## orthorhombic PtCo2PdNi4 (Pmmm, #47)
MACE-MPA-0 (machine-learned potential) results
lowest optical phonon at the zone centre (negative if imaginary): 103.0 cm⁻¹

## monoclinic La4Al2O9 (P21/c, #14), point defect Co_Al, Wyckoff position 4e at (0.15, 0.19, 0.62)
r2SCAN with HSE06 band edges results
transition level below conduction band (+2/+1): 5.18 eV
transition level above valence band (+1/0): 1.84 eV
transition level below conduction band (+1/0): 3.87 eV
transition level above valence band (0/-1): 3.15 eV
transition level below conduction band (0/-1): 2.56 eV